Simulation summary

Calculations on the Sc-Zr-Zn compound ScZr<sub>2</sub>Zn<sub>6</sub> in P6/mmm, #191 with DFT-PBEsol yield a unit cell volume of 149.5 Å³ and a number of formula units Z of 1.
Calculations on the niobium oxide Nb<sub>2</sub>O<sub>5</sub> in C2/m, #12 with PET-MAD-S 1.6 (machine-learned potential) yield a conventional cell volume (Z = 2) of 242.7 Å³.
Calculations on BaSrO2 in R-3m with rigid-ion Morse (force field) yield a cell volume V (hexagonal axes) of 225.6 Å³ and a number of formula units Z of 3.
With SevenNet-0 (machine-learned potential), we obtain for the calcium sulfide CaS<sub>3</sub> in Pmm2, #25 a volume of the unit cell (Z = 1) of 85.49 Å³.
Calculations on K<sub>2</sub>AsOF<sub>5</sub> in I4mm, #107 with r²SCAN+D4 yield a unit cell volume (18 atoms) of 271.2 Å³.
With DFT-PBE, we obtain for the gallium indium nitride GaInN<sub>2</sub> in P3m1, #156 a unit cell volume (4 atoms) of 55.63 Å³ and a volume per atom of 13.91 Å³.
With DFT-PBEsol, we obtain for the Co-Fe-Ni compound Co<sub>2</sub>Fe<sub>5</sub>Ni<sub>5</sub> in C2/m, #12 a cell volume (Z = 2) of 258.0 Å³ and a volume per atom of 10.75 Å³.
Calculations on BaSrZrTiO<sub>6</sub> in Pmmm, #47 with SevenNet-0 (machine-learned potential) yield a unit cell volume of 138.9 Å³ and a number of atoms in the cell of 10.
With DFT-PBE, we obtain for Ga<sub>3</sub>Al<sub>3</sub>N<sub>5</sub>Sb in P3m1, #156 a unit-cell volume (Z = 1) of 165.4 Å³.
With PBE+D3(BJ), we obtain for In<sub>3</sub>P<sub>2</sub>Sb in P3m1, #156 a volume of the conventional unit cell of 170.3 Å³ and a number of formula units Z of 1.
Calculations on MgSnO3 in P4mm with r²SCAN+D3(BJ) yield a conventional cell volume (Z = 1) of 67.65 Å³.
With Tersoff (force field), we obtain for CSi<sub>9</sub> in I-4, #82 a volume of the unit cell (Z = 2) of 348.1 Å³.
With DFT-r2SCAN, we obtain for Li<sub>2</sub>HPO<sub>4</sub> in Pnma, #62 a unit cell volume of 321.0 Å³ and a number of formula units Z of 4.
With r²SCAN+D3(BJ), we obtain for C₁₂H₁₆Cl₂AgN₄O₈ in #2 a unit cell volume (43 atoms) of 417.5 Å³.
Calculations on the iron sulfide FeS in Fmmm, #69 with DFT-r2SCAN yield a conventional cell volume (Z = 32) of 1210 Å³.
Calculations on Zn3Ga5 in R-3m with MACE-MPA-0 (machine-learned potential) yield a conventional cell volume (hexagonal axes, 24 atoms) of 424.1 Å³.